Simulation summary

* NeSn2O2 (I4/mmm): r2SCAN+rVV10 density 4.52 g/cm³, cohesive energy 3.61 eV/atom